Simulation summary

Formula & Space group & Functional & Remark & Pugh ratio (K/G) & Speed of sound (longitudinal) [km/s] & S-wave velocity VS [km/s] & Mean acoustic wave velocity [km/s] & ΘD [K] & Minimum lattice thermal conductivity [W m-1 K-1] & experiment \\
\hline
stannite Cu2HgGeTe4 & No. 121 & r²SCAN+rVV10 & - & 2.43 & 3.55 & 1.83 & 2.05 & 201 & 0.43 & - \\
tetragonal BaCoGa6 & No. 123 & r²SCAN & metallic, and in good metals electrons carry most of the heat & 1.85 & 4.19 & 2.35 & 2.62 & 290 & 0.69 & - \\
rhombohedral Ba3SmInS6 & No. 167 & r²SCAN+rVV10 & - & 1.76 & 4.42 & 2.51 & 2.79 & 278 & 0.59 & - \\
hexagonal YAg6Al4 & No. 187 & r²SCAN & metallic, and in good metals electrons carry most of the heat & 3.23 & 4.41 & 2.07 & 2.33 & 264 & 0.69 & - \\
tetragonal MnPdPt4As & No. 123 & r²SCAN & metallic, and in good metals electrons carry most of the heat & 2.81 & 4.39 & 2.16 & 2.42 & 288 & 0.77 & - \\
henmilite Ca2Cu[B(OH)4]2(OH)4 & No. 2 & r²SCAN & - & 1.67 & 5.68 & 3.28 & 3.64 & 537 & 1.7 & - \\
BAsSe4 & I-4 & r²SCAN+rVV10 & - & 1.60 & 3.46 & 2.02 & 2.24 & 232 & 0.50 & - \\
orthorhombic CrThO4(IO3)2 & No. 19 & r²SCAN & - & 2.05 & 3.42 & 1.86 & 2.08 & 251 & 0.65 & - \\
orthorhombic CdAs & No. 61 & r²SCAN & - & 2.22 & 3.80 & 2.02 & 2.25 & 233 & 0.52 & - \\
CuTiF6 & P-1 & r²SCAN & - & 0.95 & 3.91 & 2.59 & 2.84 & 362 & 0.93 & - \\
AcRhTeO6 & P312 & r²SCAN & - & 2.85 & 5.43 & 2.65 & 2.98 & 365 & 1.0 & - \\
cubic Ba2BiScO6 & No. 225 & r²SCAN & - & 1.56 & 6.03 & 3.55 & 3.93 & 477 & 1.2 & - \\
orthorhombic PbCrPa2O8 & No. 65 & r²SCAN & - & 2.66 & 5.28 & 2.64 & 2.96 & 365 & 1.0 & - \\
tetragonal lead diselenide (PbSe2) & No. 140 & r²SCAN+rVV10 & - & 2.42 & 3.33 & 1.72 & 1.93 & 192 & 0.42 & - \\
orthorhombic SrNiRhAl5 & No. 44 & r²SCAN & metallic, and in good metals electrons carry most of the heat & 1.65 & 5.73 & 3.32 & 3.68 & 418 & 1.0 & - \\
orthorhombic BaCu2O3 & No. 65 & r²SCAN & - & 2.15 & 5.24 & 2.81 & 3.14 & 379 & 1.0 & - \\
orthorhombic RbK2AgO2 & No. 58 & r²SCAN & - & 2.15 & 3.30 & 1.77 & 1.97 & 206 & 0.47 & - \\
Mg(NO3)3 & Cc & r²SCAN & - & 1.59 & 2.83 & 1.65 & 1.83 & 229 & 0.60 & - \\
MgNb2Rh3Bi3 & Cc & r²SCAN & - & 2.56 & 4.44 & 2.25 & 2.52 & 273 & 0.66 & - \\
tetragonal Mg6RhZn & No. 139 & r²SCAN & metallic, and in good metals electrons carry most of the heat & 1.70 & 5.35 & 3.07 & 3.41 & 382 & 0.90 & - \\
monoclinic BaLa(BO3)2 & No. 15 & r²SCAN & metallic, and in good metals electrons carry most of the heat & 3.69 & 4.75 & 2.12 & 2.39 & 291 & 0.84 & - \\
tetragonal La3YMg4 & No. 123 & r²SCAN & metallic, and in good metals electrons carry most of the heat & 1.64 & 4.00 & 2.32 & 2.57 & 245 & 0.49 & - \\
hexagonal Zr5AgSn3 & No. 193 & r²SCAN & metallic, and in good metals electrons carry most of the heat & 1.96 & 4.97 & 2.74 & 3.06 & 326 & 0.75 & - \\
VZn2Al & P4/mmm & r²SCAN & metallic, and in good metals electrons carry most of the heat & 1.20 & 5.93 & 3.72 & 4.10 & 508 & 1.3 & - \\
triclinic C18H14MnN8O4 & No. 2 & r²SCAN+rVV10 & - & 2.63 & 3.96 & 1.99 & 2.23 & 294 & 0.87 & - \\
LaNiBC & P4/nmm & r²SCAN & metallic, and in good metals electrons carry most of the heat & 2.16 & 5.89 & 3.15 & 3.52 & 436 & 1.2 & - \\
tetragonal Ag4Zn2Sn & No. 139 & r²SCAN & metallic, and in good metals electrons carry most of the heat & 7.09 & 3.40 & 1.17 & 1.33 & 151 & 0.46 & - \\
monoclinic CoRh2Se6 & No. 12 & r²SCAN & metallic, and in good metals electrons carry most of the heat & 1.74 & 4.81 & 2.74 & 3.05 & 343 & 0.82 & - \\
tetragonal MoRh4Zn3 & No. 123 & r²SCAN & metallic, and in good metals electrons carry most of the heat & 3.03 & 5.41 & 2.59 & 2.91 & 362 & 1.0 & - \\
orthorhombic La4BiAs2 & No. 63 & r²SCAN+rVV10 & metallic, and in good metals electrons carry most of the heat & 2.23 & 3.73 & 1.97 & 2.21 & 205 & 0.42 & - \\
hexagonal MgCrN2 & No. 194 & r²SCAN & - & 1.08 & 9.72 & 6.26 & 6.87 & 996 & 2.9 & - \\
orthorhombic titania (TiO2) & No. 62 & r²SCAN & - & 1.13 & 4.62 & 2.94 & 3.23 & 379 & 0.90 & TiO2 (phase not stated): longitudinal speed of sound = 9.26 km/s (298 K); TiO2 (rutile, P42/mnm): transverse speed of sound = 5.076 km/s (single crystal, 298 K, Hill average from single-crystal constants, Brillouin scattering), Debye temperature = 752 K (350 to 700 K, calorimetric, average from high-temperature heat capacity, heat capacity Debye fit) \\